{"compound": "Si₀.₅₅Y₀.₃₁Al₀.₁₄O₁.₀₆N₀.₄₇₆ glass", "method": "DFT-r2SCAN", "remark": "a learned potential made the glass", "formation energy [eV/atom]": -2.601}
{"compound": "Ga₁₄Ge₁₇Sb₁₉S₅₀ glass (at.%)", "method": "r²SCAN+D3", "remark": "a learned potential made the glass", "formation energy [eV/atom]": -0.329}
{"compound": "Si₀.₉₁Sc₀.₀₉O₁.₁₄₆N₀.₅₃₉ glass", "method": "DFT-r2SCAN", "remark": "a learned potential made the glass", "formation energy [eV/atom]": -2.282}
{"compound": "amorphous Ge25Si7Te68", "method": "r²SCAN+D3", "remark": "a learned potential made the glass", "formation energy [eV/atom]": 0.048}